CuCo₂P₂O₈ in P1̄
functional: r²SCAN+U
elastic constant C24: 8.0 GPa
elastic constant C25: 12.2 GPa
elastic constant C26: -9.5 GPa
elastic constant C34: 19.9 GPa
elastic constant C35: 20.2 GPa
elastic constant C36: -8.6 GPa

lithium fluorosulfate (LiSO₃F) in C2/m
functional: r²SCAN+rVV10
elastic constant C11: 43.0 GPa
elastic constant C12: 14.4 GPa
elastic constant C13: 8.7 GPa
elastic constant C22: 53.4 GPa
elastic constant C23: 5.7 GPa
elastic constant C33: 28.4 GPa

MoHfAs₄ in Cm
functional: r²SCAN
elastic constant C46: 15.6 GPa

Y4AgZnAl2 in R-3m
functional: r²SCAN
elastic constant C11: 130 GPa
elastic constant C12: 40.3 GPa
elastic constant C13: 31.4 GPa
elastic constant C33: 141 GPa
elastic constant C44: 34.8 GPa
elastic constant C14: -13.5 GPa

Ca3Sn2O7 in Cmc21
functional: r²SCAN
elastic constant C11: 241 GPa
elastic constant C12: 103 GPa
elastic constant C13: 106 GPa
elastic constant C22: 218 GPa
elastic constant C23: 105 GPa
elastic constant C33: 242 GPa

Ti₅O₉ in P1
functional: r²SCAN+U
elastic constant C44: 81.0 GPa
elastic constant C55: 80.9 GPa
elastic constant C66: 99.4 GPa
elastic constant C14: 7.4 GPa
elastic constant C15: 9.9 GPa
elastic constant C16: -35.4 GPa

ZrPdSr₂O₆ in P2₁/c
functional: r²SCAN
elastic constant C46: -3.5 GPa

Al₃Au₄MgCa₂ in P4̄m2
functional: r²SCAN
elastic constant C11: 99.7 GPa
elastic constant C12: 58.6 GPa
elastic constant C13: 77.8 GPa
elastic constant C33: 100 GPa
elastic constant C44: 22.7 GPa
elastic constant C66: 21.9 GPa

C₁₂H₁₁BrO₄ in P1̄
functional: r²SCAN+rVV10
elastic constant C11: 28.1 GPa
elastic constant C12: 10.9 GPa
elastic constant C13: 10.8 GPa
elastic constant C22: 20.5 GPa
elastic constant C23: 9.3 GPa
elastic constant C33: 18.6 GPa

Fe₂Sr₃O₄Cl₂ in I4/mmm
functional: r²SCAN+U
elastic constant C11: 171 GPa
elastic constant C12: 93.8 GPa
elastic constant C13: 34.7 GPa
elastic constant C33: 81.8 GPa
elastic constant C44: 32.3 GPa
elastic constant C66: 86.5 GPa

SnTe₂Se₆ in C2/m
functional: r²SCAN+rVV10
elastic constant C11: 39.1 GPa
elastic constant C12: 21.4 GPa
elastic constant C13: 25.6 GPa
elastic constant C22: 91.2 GPa
elastic constant C23: 18.3 GPa
elastic constant C33: 48.4 GPa

NiLaGe₂Si in I4mm
functional: r²SCAN
elastic constant C11: 169 GPa
elastic constant C12: 77.4 GPa
elastic constant C13: 67.4 GPa
elastic constant C33: 179 GPa
elastic constant C44: 67.0 GPa
elastic constant C66: 59.5 GPa

Mo₃V₂Ti₂ in C2/m
functional: r²SCAN
elastic constant C11: 277 GPa
elastic constant C12: 116 GPa
elastic constant C13: 122 GPa
elastic constant C22: 301 GPa
elastic constant C23: 104 GPa
elastic constant C33: 243 GPa

Ni₂Y₆N in P2₁/c
functional: r²SCAN
elastic constant C11: 111 GPa
elastic constant C12: 46.4 GPa
elastic constant C13: 50.8 GPa
elastic constant C22: 108 GPa
elastic constant C23: 48.0 GPa
elastic constant C33: 89.5 GPa

AlNi₃Y₂Si₄ in P4̄m2
functional: r²SCAN
elastic constant C11: 237 GPa
elastic constant C12: 59.9 GPa
elastic constant C13: 111 GPa
elastic constant C33: 206 GPa
elastic constant C44: 89.6 GPa
elastic constant C66: 69.7 GPa

RhZrSc₂ in Imm2
functional: r²SCAN
elastic constant C44: 50.9 GPa
elastic constant C55: 62.7 GPa
elastic constant C66: 47.2 GPa

Pb₃Cs₂Br₈ in C2/m
functional: r²SCAN+rVV10
remark: elastically unstable
elastic constant C11: 16.4 GPa
elastic constant C12: 7.6 GPa
elastic constant C13: 12.4 GPa
elastic constant C22: 14.7 GPa
elastic constant C23: 12.8 GPa
elastic constant C33: 24.8 GPa

La2WO6 in P21/c
functional: r²SCAN
elastic constant C11: 131 GPa
elastic constant C12: 74.9 GPa
elastic constant C13: 29.8 GPa
elastic constant C22: 163 GPa
elastic constant C23: 70.8 GPa
elastic constant C33: 69.1 GPa

Al₃Ag₄Mg in C2/m
functional: r²SCAN
elastic constant C46: 10.1 GPa

C₁₄H₁₁ClN₂O in P1̄
functional: r²SCAN+rVV10
elastic constant C44: 4.8 GPa
elastic constant C55: 8.7 GPa
elastic constant C66: 5.4 GPa
elastic constant C14: 2.2 GPa
elastic constant C15: -1.3 GPa
elastic constant C16: 1.3 GPa

Pt₃Sb₂ in Ibam
functional: r²SCAN
elastic constant C11: 205 GPa
elastic constant C12: 120 GPa
elastic constant C13: 103 GPa
elastic constant C22: 229 GPa
elastic constant C23: 105 GPa
elastic constant C33: 259 GPa

CoBF₅ in C2/c
functional: r²SCAN+U
elastic constant C44: 6.0 GPa
elastic constant C55: 31.9 GPa
elastic constant C66: 8.0 GPa
elastic constant C15: 4.6 GPa
elastic constant C25: 10.4 GPa
elastic constant C35: -14.7 GPa

AgVTe4 in C2/m
functional: r²SCAN+rVV10
elastic constant C44: 24.2 GPa
elastic constant C55: 21.4 GPa
elastic constant C66: 19.4 GPa
elastic constant C15: -0.6 GPa
elastic constant C25: 9.6 GPa
elastic constant C35: 0.8 GPa

Mn₆Mg₄CsO₁₅ in Im3̄m
functional: r²SCAN+U
elastic constant C11: 222 GPa
elastic constant C12: 83.5 GPa
elastic constant C44: 93.4 GPa